Simulation summary

Formula & Symmetry & System & Functional & Remark & Result \\
\hline
HfScYMgO₆ & R3 & -3.6% equibiaxial strain in (0001), other strain components zero & r2SCAN & - & mean nearest-neighbour distance 2.014 angstrom; minimum first-shell distance around Hf 2.001 angstrom; maximum first-shell bond length around hafnium 2.122 angstrom \\
Ti3CoC & Cmcm & - & r²SCAN + SOC & - & orbital moment per Co atom (M ∥ c) 0.033 μB \\
Zn₂PtHf & Cmcm & - & r2SCAN & - & unscreened plasma energy of the conduction electrons 4.15 eV; minimum principal-axis bare plasma energy ħω_p,min 3.52 eV; lowest plasmon energy 14.51 eV; Q_LSP (−ε′/ε″) at 633 nm 0.28; percentage of solar radiation absorbed by an opaque slab 40 %; T_lum (film thickness 10 nm) 26 % \\
InCuSiSe₄ & I4̄ & - & r²SCAN+rVV10 shifted to the HSE06 gap & - & refractive index at 589 nm (E ⊥ c) 3.02; refractive index for 589 nm light polarised parallel to the c-axis 2.90 \\
CuAgOS & P2₁/m & - & r2SCAN & - & atomic volume 15.2 Å^3/atom \\
AgAcPo₂ & R3̄m & - & r²SCAN+rVV10 & - & net magnetic moment μ 0.00 μB/atom \\
Ag₁₃Mg₃ & P4mm & - & r2SCAN & - & maximum ρλ over the transport axes 14.0 ×10⁻¹⁶ Ω m² \\
PbNiF6 & R-3 & - & r²SCAN+U & - & energy above the hull (EAH) 0.0 meV/atom; D_calc 5.87 g/cm3; ΔH_f (incl. SOC) -2.151 eV per atom \\
R-3 CaSnF6(01-12) on F-43m GaAs(110) & - & - & r²SCAN+rVV10 & - & interfacial work of separation 0.429 J/m2; shortest interatomic distance across the interface 2.09 angstrom; interface dipole -0.752 eV \\
ZrTeFI & Pm & - & HSE06+D3 & - & ΔE relative to the R3m ordered structure (40% unlike pairs) 13.58 meV/atom \\
BaNb3O7N & Cm & - & r2SCAN & - & formation energy from the elements -2.75 eV per atom \\
Ba5Sb4 & Cmce & - & r²SCAN+rVV10 & without LO-TO splitting & highest Γ-point phonon frequency 159 1/cm \\